Calculated properties

crystal  space group  method  result  experiment
Bi6Zn2Ru8O27  No. 5  r2SCAN  distance to the convex hull 44 meV atom⁻¹; cohesive energy E_c 4.56 eV atom⁻¹; electronic density of states at the Fermi level N(E_F) 0.13 per eV per atom; γ_bare 13.3 mJ/(mol K²); crystal density 8.14 g cm⁻³; formation energy per atom including spin-orbit coupling -1.163 eV atom⁻¹  -
six-layer hexagonal barium ruthenate (BaRuO3)  -  r2SCAN  distance to the convex hull 0.0 meV atom⁻¹; cohesive energy E_c 5.42 eV atom⁻¹; electronic density of states at the Fermi level N(E_F) 0.24 per eV per atom; γ_bare 2.85 mJ/(mol K²); crystal density 7.07 g cm⁻³  -
Na2CaLuF8  No. 119  r2SCAN  distance to the convex hull 53 meV atom⁻¹; cohesive energy E_c 4.78 eV atom⁻¹; electronic density of states at the Fermi level N(E_F) 0.54 per eV per atom; γ_bare 15.4 mJ/(mol K²); crystal density 4.44 g cm⁻³  -
Mn6CoIr  No. 65  r2SCAN  distance to the convex hull 45 meV atom⁻¹; cohesive energy E_c 4.12 eV atom⁻¹; electronic density of states at the Fermi level N(E_F) 0.56 per eV per atom; γ_bare 10.48 mJ/(mol K²); crystal density 8.87 g cm⁻³; formation energy per atom including spin-orbit coupling -0.219 eV atom⁻¹  -
Au5ZnBi  No. 123  r2SCAN  distance to the convex hull 68 meV atom⁻¹; cohesive energy E_c 3.00 eV atom⁻¹; electronic density of states at the Fermi level N(E_F) 0.28 per eV per atom; γ_bare 4.69 mJ/(mol K²); crystal density 14.99 g cm⁻³; formation energy per atom including spin-orbit coupling -0.007 eV atom⁻¹  -
Sc2NiAl8  No. 123  r2SCAN  distance to the convex hull 4 meV atom⁻¹; cohesive energy E_c 4.27 eV atom⁻¹; electronic density of states at the Fermi level N(E_F) 0.28 per eV per atom; γ_bare 7.4 mJ/(mol K²); crystal density 3.35 g cm⁻³  -
PdAg5Zn6  No. 71  r2SCAN  distance to the convex hull 26 meV atom⁻¹; cohesive energy E_c 2.40 eV atom⁻¹; electronic density of states at the Fermi level N(E_F) 0.25 per eV per atom; γ_bare 7.2 mJ/(mol K²); crystal density 9.42 g cm⁻³  -
SrFeRhGe2  No. 119  r2SCAN  distance to the convex hull 75 meV atom⁻¹; cohesive energy E_c 4.46 eV atom⁻¹; electronic density of states at the Fermi level N(E_F) 0.39 per eV per atom; γ_bare 4.60 mJ/(mol K²); crystal density 6.91 g cm⁻³  -
PdAuTe4  No. 10  r2SCAN+rVV10  distance to the convex hull 3 meV atom⁻¹; cohesive energy E_c 3.25 eV atom⁻¹; electronic density of states at the Fermi level N(E_F) 0.49 per eV per atom; γ_bare 6.90 mJ/(mol K²); crystal density 8.72 g cm⁻³; formation energy per atom including spin-orbit coupling -0.204 eV atom⁻¹  -
Pd2IrTe2  No. 72  r2SCAN  distance to the convex hull 75 meV atom⁻¹; cohesive energy E_c 4.23 eV atom⁻¹; electronic density of states at the Fermi level N(E_F) 0.29 per eV per atom; γ_bare 3.45 mJ/(mol K²); crystal density 11.15 g cm⁻³; formation energy per atom including spin-orbit coupling -0.238 eV atom⁻¹  -
La2RuCu3Sn4  P-4m2  r2SCAN  distance to the convex hull 53 meV atom⁻¹; cohesive energy E_c 4.33 eV atom⁻¹; electronic density of states at the Fermi level N(E_F) 0.39 per eV per atom; γ_bare 9.3 mJ/(mol K²); crystal density 8.00 g cm⁻³; formation energy per atom including spin-orbit coupling -0.443 eV atom⁻¹  -
Ba2RuIrSi2  No. 115  r2SCAN+rVV10  distance to the convex hull 0.0 meV atom⁻¹; cohesive energy E_c 5.46 eV atom⁻¹; electronic density of states at the Fermi level N(E_F) 0.44 per eV per atom; γ_bare 6.24 mJ/(mol K²); crystal density 6.21 g cm⁻³; formation energy per atom including spin-orbit coupling -0.718 eV atom⁻¹  -
Ta2RuPt  No. 139  r2SCAN  distance to the convex hull 41 meV atom⁻¹; cohesive energy E_c 7.49 eV atom⁻¹; electronic density of states at the Fermi level N(E_F) 0.61 per eV per atom; γ_bare 5.80 mJ/(mol K²); crystal density 17.16 g cm⁻³; formation energy per atom including spin-orbit coupling -0.520 eV atom⁻¹  -
FeCo2Ni  No. 67  r2SCAN  distance to the convex hull 84 meV atom⁻¹; cohesive energy E_c 4.73 eV atom⁻¹; electronic density of states at the Fermi level N(E_F) 0.54 per eV per atom; γ_bare 5.12 mJ/(mol K²); crystal density 8.78 g cm⁻³  -
Mg2TaPt3  No. 123  r2SCAN  distance to the convex hull 16 meV atom⁻¹; cohesive energy E_c 5.56 eV atom⁻¹; electronic density of states at the Fermi level N(E_F) 0.40 per eV per atom; γ_bare 5.64 mJ/(mol K²); crystal density 14.34 g cm⁻³; formation energy per atom including spin-orbit coupling -0.796 eV atom⁻¹  -
Sr2AgIn12  No. 125  r2SCAN  distance to the convex hull 0.0 meV atom⁻¹; cohesive energy E_c 2.65 eV atom⁻¹; electronic density of states at the Fermi level N(E_F) 0.36 per eV per atom; γ_bare 12.8 mJ/(mol K²); crystal density 6.65 g cm⁻³  -
SrTiIr2Al  No. 119  r2SCAN  distance to the convex hull 85 meV atom⁻¹; cohesive energy E_c 5.64 eV atom⁻¹; electronic density of states at the Fermi level N(E_F) 0.49 per eV per atom; γ_bare 5.85 mJ/(mol K²); crystal density 9.34 g cm⁻³; formation energy per atom including spin-orbit coupling -0.761 eV atom⁻¹  -
HfTi3Se  No. 62  r2SCAN  distance to the convex hull 50 meV atom⁻¹; cohesive energy E_c 5.12 eV atom⁻¹; electronic density of states at the Fermi level N(E_F) 0.78 per eV per atom; γ_bare 9.25 mJ/(mol K²); crystal density 7.56 g cm⁻³; formation energy per atom including spin-orbit coupling -0.533 eV atom⁻¹  -
Cu2NiBS4  No. 82  r2SCAN  distance to the convex hull 5 meV atom⁻¹; cohesive energy E_c 4.23 eV atom⁻¹; electronic density of states at the Fermi level N(E_F) 0.20 per eV per atom; γ_bare 3.84 mJ/(mol K²); crystal density 4.34 g cm⁻³  -
NiAu2Zn3  No. 123  r2SCAN  distance to the convex hull 23 meV atom⁻¹; cohesive energy E_c 2.87 eV atom⁻¹; electronic density of states at the Fermi level N(E_F) 0.32 per eV per atom; γ_bare 4.56 mJ/(mol K²); crystal density 12.58 g cm⁻³; formation energy per atom including spin-orbit coupling -0.223 eV atom⁻¹  -
Na4Pu3WN8  No. 12  r2SCAN  distance to the convex hull 53 meV atom⁻¹; cohesive energy E_c 4.64 eV atom⁻¹; electronic density of states at the Fermi level N(E_F) 0.13 per eV per atom; γ_bare 4.8 mJ/(mol K²); crystal density 8.46 g cm⁻³; formation energy per atom including spin-orbit coupling -0.916 eV atom⁻¹  -
Ta3W2Pd  No. 123  r2SCAN  distance to the convex hull 80 meV atom⁻¹; cohesive energy E_c 7.43 eV atom⁻¹; electronic density of states at the Fermi level N(E_F) 0.85 per eV per atom; γ_bare 12.00 mJ/(mol K²); crystal density 16.77 g cm⁻³; formation energy per atom including spin-orbit coupling -0.115 eV atom⁻¹  -
Ti3Cr2Si3  P63/mcm  r2SCAN  distance to the convex hull 0.0 meV atom⁻¹; cohesive energy E_c 5.00 eV atom⁻¹; electronic density of states at the Fermi level N(E_F) 0.58 per eV per atom; γ_bare 10.88 mJ/(mol K²); crystal density 5.04 g cm⁻³  -
ScZnAl  No. 74  r2SCAN  distance to the convex hull 15 meV atom⁻¹; cohesive energy E_c 3.50 eV atom⁻¹; electronic density of states at the Fermi level N(E_F) 0.73 per eV per atom; γ_bare 5.16 mJ/(mol K²); crystal density 4.42 g cm⁻³  -
Ca2NiSi  No. 160  r2SCAN+rVV10  distance to the convex hull 29 meV atom⁻¹; cohesive energy E_c 3.99 eV atom⁻¹; electronic density of states at the Fermi level N(E_F) 0.64 per eV per atom; γ_bare 6.00 mJ/(mol K²); crystal density 2.66 g cm⁻³  -
Zr6Fe2Pt  No. 71  r2SCAN  distance to the convex hull 113 meV atom⁻¹; cohesive energy E_c 5.69 eV atom⁻¹; electronic density of states at the Fermi level N(E_F) 0.82 per eV per atom; γ_bare 17.28 mJ/(mol K²); crystal density 8.14 g cm⁻³; formation energy per atom including spin-orbit coupling -0.234 eV atom⁻¹  -
FeRuSi2  No. 51  r2SCAN  distance to the convex hull 62 meV atom⁻¹; cohesive energy E_c 5.49 eV atom⁻¹; electronic density of states at the Fermi level N(E_F) 0.12 per eV per atom; γ_bare 1.08 mJ/(mol K²); crystal density 7.79 g cm⁻³  -
LaSnSe  No. 139  r2SCAN+rVV10  distance to the convex hull 25 meV atom⁻¹; cohesive energy E_c 5.02 eV atom⁻¹; electronic density of states at the Fermi level N(E_F) 0.47 per eV per atom; γ_bare 3.36 mJ/(mol K²); crystal density 6.60 g cm⁻³; formation energy per atom including spin-orbit coupling -1.559 eV atom⁻¹  -
Mg2Pt5Si  No. 55  r2SCAN  distance to the convex hull 0.0 meV atom⁻¹; cohesive energy E_c 5.39 eV atom⁻¹; electronic density of states at the Fermi level N(E_F) 0.14 per eV per atom; γ_bare 2.56 mJ/(mol K²); crystal density 14.86 g cm⁻³; formation energy per atom including spin-orbit coupling -0.789 eV atom⁻¹  -
BiSn4Te2Se  No. 10  r2SCAN+rVV10  distance to the convex hull 73 meV atom⁻¹; cohesive energy E_c 3.20 eV atom⁻¹; electronic density of states at the Fermi level N(E_F) 0.40 per eV per atom; γ_bare 7.60 mJ/(mol K²); crystal density 7.04 g cm⁻³; formation energy per atom including spin-orbit coupling -0.177 eV atom⁻¹  -
Tl2Ra3O5Cl2  No. 139  r2SCAN  distance to the convex hull 0.0 meV atom⁻¹; cohesive energy E_c 4.12 eV atom⁻¹; electronic density of states at the Fermi level N(E_F) 0.07 per eV per atom; γ_bare 2.0 mJ/(mol K²); crystal density 8.11 g cm⁻³; formation energy per atom including spin-orbit coupling -1.993 eV atom⁻¹  -
BiRhSe  No. 14  r2SCAN  distance to the convex hull 35 meV atom⁻¹; cohesive energy E_c 3.86 eV atom⁻¹; electronic density of states at the Fermi level N(E_F) 0.19 per eV per atom; γ_bare 1.35 mJ/(mol K²); crystal density 9.82 g cm⁻³; formation energy per atom including spin-orbit coupling -0.409 eV atom⁻¹  BiRhSe (pyrite type, P213): density 10.47 g/cm³ (298 K, ordered, X-ray density)